Computed values

Compound	Space group	Method	Remark	Result
GaZn$_{2}$BaGe	#107	r²SCAN	metallic, and in good metals electrons carry most of the heat	electronic thermal conductivity by Wiedemann Franz at 300 K (PBEsol) 30 W/(m K); bulk over shear modulus 1.47; longitudinal sound speed 4.16 km/s; transverse sound speed 2.48 km/s; mean sound speed 2.75 km/s; Debye temperature 294 K; minimum lattice thermal conductivity 0.65 W/(m K)
EuCu₄P₃	P4/mmm	r²SCAN	metallic, and in good metals electrons carry most of the heat	electronic thermal conductivity by Wiedemann Franz at 300 K (PBEsol) 46 W/(m K); bulk over shear modulus 1.95; longitudinal sound speed 5.19 km/s; transverse sound speed 2.87 km/s; mean sound speed 3.20 km/s; Debye temperature 386 K; minimum lattice thermal conductivity 1.0 W/(m K)
FeCu2Al7	P4/mnc	r²SCAN	metallic, and in good metals electrons carry most of the heat	electronic thermal conductivity by Wiedemann Franz at 300 K (PBEsol) 21 W/(m K); bulk over shear modulus 1.54; longitudinal sound speed 7.30 km/s; transverse sound speed 4.31 km/s; mean sound speed 4.78 km/s; Debye temperature 585 K; minimum lattice thermal conductivity 1.5 W/(m K)
ZrTi2Ni	Cmcm	r²SCAN	metallic, and in good metals electrons carry most of the heat	electronic thermal conductivity by Wiedemann Franz at 300 K 16 W/(m K); bulk over shear modulus 2.75; longitudinal sound speed 5.58 km/s; transverse sound speed 2.76 km/s; mean sound speed 3.10 km/s; Debye temperature 359 K; minimum lattice thermal conductivity 0.94 W/(m K)
Ni$_{4}$La$_{3}$Si$_{4}$	#71	r²SCAN	metallic, and in good metals electrons carry most of the heat	electronic thermal conductivity by Wiedemann Franz at 300 K 10 W/(m K); bulk over shear modulus 2.63; longitudinal sound speed 5.14 km/s; transverse sound speed 2.58 km/s; mean sound speed 2.90 km/s; Debye temperature 326 K; minimum lattice thermal conductivity 0.82 W/(m K)
Al$_{5}$RuCo$_{4}$	#123	r²SCAN	metallic, and in good metals electrons carry most of the heat	electronic thermal conductivity by Wiedemann Franz at 300 K 100 W/(m K); bulk over shear modulus 1.36; longitudinal sound speed 7.31 km/s; transverse sound speed 4.45 km/s; mean sound speed 4.91 km/s; Debye temperature 642 K; minimum lattice thermal conductivity 1.7 W/(m K)
SnGaCa	#194	r²SCAN	metallic, and in good metals electrons carry most of the heat	electronic thermal conductivity by Wiedemann Franz at 300 K 16 W/(m K); bulk over shear modulus 1.41; longitudinal sound speed 4.31 km/s; transverse sound speed 2.60 km/s; mean sound speed 2.88 km/s; Debye temperature 291 K; minimum lattice thermal conductivity 0.61 W/(m K)
Au$_{2}$Nb$_{3}$Ti$_{3}$	#155	r²SCAN	metallic, and in good metals electrons carry most of the heat	electronic thermal conductivity by Wiedemann Franz at 300 K 12 W/(m K); bulk over shear modulus 2.06; longitudinal sound speed 5.38 km/s; transverse sound speed 2.92 km/s; mean sound speed 3.26 km/s; Debye temperature 377 K; minimum lattice thermal conductivity 0.94 W/(m K)